A neutral vacancy on the Mo sublattice (V$_{\mathrm{Mo}}$) in MoCu$_2$Se$_4$ (I-42m) (cell size N$_{atoms}$ = 35) was studied in r²SCAN+rVV10, where its mean outward shift of the defect site's first shell of neighbours equals -0.481 Å and its largest shift of a host atom equals 0.733 Å.
Within r2SCAN, a neutral Au-on-Zn antisite defect (Au$_{\mathrm{Zn}}$) (site 3 of 4) in Zn$_8$AuMg$_3$ (Cm) (cell size N$_{atoms}$ = 36) is found to have a mean outward shift of the defect site's first shell of neighbours of 0.053 Å and a largest shift of a host atom of 0.164 Å.
A neutral N-on-Br antisite defect (N$_{\mathrm{Br}}$) in Li$_5$NBr$_2$ (Immm) (cell size N$_{atoms}$ = 40) was studied in r2SCAN, where its mean outward shift of the defect site's first shell of neighbours equals -0.523 Å and its largest shift of a host atom equals 0.714 Å.
A neutral vacancy on the Hg sublattice (V$_{\mathrm{Hg}}$) in ZnHgSTe (I2$_1$2$_1$2$_1$) (cell size N$_{atoms}$ = 32) was studied in HSE06, where its mean outward shift of the defect site's first shell of neighbours equals -0.365 Å and its largest shift of a host atom equals 0.867 Å.
A neutral Zr-on-Sc antisite defect (Zr$_{\mathrm{Sc}}$) (site 3 of 4) in Al$_2$ZrSc$_9$ (P4/mmm) (cell size N$_{atoms}$ = 24) was studied in r2SCAN, where its mean outward shift of the defect site's first shell of neighbours equals -0.026 Å and its largest shift of a host atom equals 0.040 Å.
A neutral Fe vacancy in FeSeS (P21/c) (24-atom cell) was studied in HSE06, where its mean outward shift of the defect site's first shell of neighbours equals 0.059 Å and its largest shift of a host atom equals 0.205 Å.
A neutral W-on-Se antisite defect (W$_{\mathrm{Se}}$) (site 3 of 7) in Re$_2$W$_2$SSe$_7$ (P1) (cell size N$_{atoms}$ = 24) was studied in r²SCAN+rVV10, where its mean outward shift of the defect site's first shell of neighbours equals 0.039 Å and its largest shift of a host atom equals 0.344 Å.
A neutral vacancy on the S sublattice (V$_{\mathrm{S}}$) (site 1 of 2) in ordered CdS$_{0.5}$Se$_{0.5}$ (P3m1) (cell size N$_{atoms}$ = 32) was studied in r2SCAN, where its mean outward shift of the defect site's first shell of neighbours equals -0.281 Å and its largest shift of a host atom equals 0.780 Å.
Within PBEsol, a neutral vacancy on the Ba sublattice (V$_{\mathrm{Ba}}$) in USrBa$_2$O$_6$ (R-3) (cell size N$_{atoms}$ = 30) is found to have a mean outward shift of the defect site's first shell of neighbours of 0.244 Å and a largest shift of a host atom of 0.260 Å.
Within r²SCAN+D3(BJ), a neutral Mo-on-Ta antisite defect (Mo$_{\mathrm{Ta}}$) (next to 4 Se and 2 Te) in Mo$_2$Ta$_2$Se$_7$Te (Pm) (cell size N$_{atoms}$ = 24) is found to have a mean outward shift of the defect site's first shell of neighbours of -0.030 Å and a largest shift of a host atom of 0.049 Å.
Within r2SCAN, a neutral vacancy on the Al sublattice (V$_{\mathrm{Al}}$) in AlGaCu$_2$Sc$_4$ (R-3m) (cell size N$_{atoms}$ = 32) is found to have a mean outward shift of the defect site's first shell of neighbours of 0.005 Å and a largest shift of a host atom of 0.168 Å.
A neutral Cu-on-Co antisite defect (Cu$_{\mathrm{Co}}$) in AlCuCo (P2$_1$/m) (cell size N$_{atoms}$ = 24) was studied in r2SCAN, where its mean outward shift of the defect site's first shell of neighbours equals 0.006 Å and its largest shift of a host atom equals 0.066 Å.
Within r2SCAN, a neutral W-on-Ti antisite defect (W$_{\mathrm{Ti}}$) in W$_6$Ti (R-3m) (cell size N$_{atoms}$ = 28) is found to have a mean outward shift of the defect site's first shell of neighbours of -0.012 Å and a largest shift of a host atom of 0.015 Å.
Within r2SCAN, a neutral vacancy on the Hf sublattice (V$_{\mathrm{Hf}}$) in TiHf$_4$CN$_4$ (I4/m) (cell size N$_{atoms}$ = 30) is found to have a mean outward shift of the defect site's first shell of neighbours of 0.099 Å and a largest shift of a host atom of 0.127 Å.
Within r2SCAN, a neutral As-on-P antisite (site 2 of 3) in Ga6P5As (P2) (24-atom cell) is found to have a mean outward shift of the defect site's first shell of neighbours of 0.057 Å and a largest shift of a host atom of 0.058 Å.
Within r2SCAN, a neutral vacancy on the H sublattice (V$_{\mathrm{H}}$) in BeH$_2$ (I-42d) (cell size N$_{atoms}$ = 48) is found to have a mean outward shift of the defect site's first shell of neighbours of 0.000 Å and a largest shift of a host atom of 0.266 Å.
Within PBEsol, a neutral vacancy on the Mg sublattice (V$_{\mathrm{Mg}}$) (site 1 of 2) in Zn$_2$HgMg$_2$S$_5$ (Cm) (cell size N$_{atoms}$ = 30) is found to have a mean outward shift of the defect site's first shell of neighbours of -0.124 Å and a largest shift of a host atom of 0.169 Å.
Within r2SCAN, a neutral Ni vacancy in YNiZnSi2 (I-4m2) (25-atom cell) is found to have a mean outward shift of the defect site's first shell of neighbours of 0.045 Å and a largest shift of a host atom of 0.046 Å.
A neutral vacancy on the Sr sublattice (V$_{\mathrm{Sr}}$) in OsSr$_2$H$_6$ (Fm-3m) (cell size N$_{atoms}$ = 72) was studied in r2SCAN, where its mean outward shift of the defect site's first shell of neighbours equals 0.109 Å and its largest shift of a host atom equals 0.127 Å.
A neutral Si-on-Al antisite defect (Si$_{\mathrm{Al}}$) in AlNaSi (P4/nmm) (cell size N$_{atoms}$ = 24) was studied in r2SCAN, where its mean outward shift of the defect site's first shell of neighbours equals -0.062 Å and its largest shift of a host atom equals 0.063 Å.
Within r2SCAN, a neutral vacancy on the Te sublattice (V$_{\mathrm{Te}}$) (site 7 of 7) in Sn$_3$CdPb$_3$Te$_7$ (P1) (cell size N$_{atoms}$ = 28) is found to have a mean outward shift of the defect site's first shell of neighbours of -0.154 Å and a largest shift of a host atom of 0.540 Å.
Within r2SCAN, a neutral Ge-on-Si antisite (next to 2 Ge and 2 Si) in SnGeSi4 (I-4m2) (30-atom cell) is found to have a mean outward shift of the defect site's first shell of neighbours of 0.041 Å and a largest shift of a host atom of 0.042 Å.
Within r2SCAN, a neutral Hf-on-Nb antisite defect (Hf$_{\mathrm{Nb}}$) in Nb$_2$Ta$_4$HfC$_7$ (P-1) (cell size N$_{atoms}$ = 28) is found to have a mean outward shift of the defect site's first shell of neighbours of 0.014 Å and a largest shift of a host atom of 0.022 Å.
A neutral vacancy on the Zn sublattice (V$_{\mathrm{Zn}}$) (next to 8 Ag and 6 Zn) in Zn$_4$Ag$_3$Rh (P4/mmm) (cell size N$_{atoms}$ = 32) was studied in r2SCAN, where its mean outward shift of the defect site's first shell of neighbours equals -0.048 Å and its largest shift of a host atom equals 0.107 Å.